First-principles data

[r²SCANh] Ag1 Cs7 I8 O48 Sn8 [P3]: total spin moment = 0.00 μB per formula unit